Computed values

- Ce2CoNiN (P4/mmm, no. 123): DFT-PBEsol volume of the unit cell (Z = 1) 83.52 Å³, volume per atom 16.70 Å³
- TiPtAl2 (P4/mmm): EAM (force field) (remark: doubtful: it relaxed to a cell whose proportions differ from the given one's by over 8%) volume of the conventional unit cell 64.36 Å³, number of formula units Z 1
- Au2Al (Cmmm, no. 65): r²SCAN+D3(BJ)-ATM unit cell volume (Z = 4) 196.6 Å³, volume per atom 16.39 Å³
- RhReO2Cl4 (C2/m): DFT-PBE unit cell volume (16 atoms) 375.5 Å³
- Zn6S5Se (C2/m, no. 12): PET-MAD-S 1.6 (machine-learned potential) unit cell volume (24 atoms) 398.8 Å³, volume per atom 16.62 Å³
- Sc3ZrSi4 (Pmm2, no. 25): DFT-r2SCAN cell volume (8 atoms) 143.6 Å³
- LiPtIn2 (Fm-3m, no. 225): PET-OMAD-S (machine-learned potential) unit cell volume (16 atoms) 276.3 Å³
- Fe2TeSe (R-3m, no. 166): DFT-PBEsol (remark: doubtful) unit cell volume (hexagonal axes) 188.4 Å³, number of formula units Z 3
- 1T-TiSe2 (P-3m1): rev-vdW-DF2 conventional cell volume (Z = 1) 65.62 Å³
- L10 TiGa: DFT-r2SCAN unit-cell volume 30.89 Å³, number of atoms in the cell 2
- Au2CrO6 (Ccce, no. 68): r²SCAN+U cell volume V 499.7 Å³, number of atoms in the cell 36
- Mg6HfO8 (Fm-3m, no. 225): DFT-r2SCAN volume of the conventional unit cell (60 atoms) 627.9 Å³, volume per atom 10.47 Å³
- Y2AlN3 (P-3m1): rSCAN volume of the conventional unit cell 74.70 Å³, number of formula units Z 1, volume per atom 12.45 Å³
- Sr2Fe2OSe2F2 (I4/mmm, no. 139): DFT-r2SCAN cell volume (Z = 2) 310.6 Å³
- Ca2LaLuCu2Se6 (Pm, no. 6): DFT-r2SCAN unit cell volume (12 atoms) 296.6 Å³, volume per atom 24.72 Å³
- Mn2Co4Ga (P2_1/m, no. 11): DFT-r2SCAN conventional cell volume (Z = 2) 168.0 Å³